formula  space group  theory  result
Hf4CoGe  P4/mcc, No. 124  r²SCAN+SOC  orbital contribution to the Co magnetic moment with spins oriented along the a axis 0.013 Bohr magnetons
Co4Ni4Rh  I4/mmm, No. 139  r²SCAN+SOC  local orbital moment on Co for spin quantisation along the c axis 0.076 Bohr magnetons; local orbital moment on Ni for spin quantisation along the c axis 0.043 Bohr magnetons; orbital contribution to the Co magnetic moment with spins oriented along the a axis 0.071 Bohr magnetons; orbital contribution to the Ni magnetic moment with spins oriented along the a axis 0.045 Bohr magnetons
Ti3Fe2Rh  P4/mmm  r²SCAN+SOC  local orbital moment on Rh for spin quantisation along the c axis 0.005 Bohr magnetons
FeCoNiPt  Pmmm  r²SCAN+SOC  m_orb(Pt) for M ∥ b 0.080 Bohr magnetons
Ni3FeSe4  P-43m  r²SCAN+SOC  orbital contribution to the Ni magnetic moment with spins oriented along the a axis 0.061 Bohr magnetons; orbital contribution to the Fe magnetic moment with spins oriented along the a axis 0.050 Bohr magnetons
TiNi4Rh  F-43m, No. 216  r²SCAN+SOC  orbital contribution to the Ti magnetic moment with spins oriented along the a axis -0.006 Bohr magnetons; orbital contribution to the Ni magnetic moment with spins oriented along the a axis 0.026 Bohr magnetons; orbital contribution to the Rh magnetic moment with spins oriented along the a axis 0.045 Bohr magnetons
FeNiSi  Pnma, No. 62  r²SCAN+SOC  m_orb(Ni) for M ∥ b 0.004 Bohr magnetons; local orbital moment on Ni for spin quantisation along the c axis 0.006 Bohr magnetons
Fe3Zn  Pm-3m, No. 221  r²SCAN+SOC  orbital contribution to the Fe magnetic moment with spins oriented along the a axis 0.045 Bohr magnetons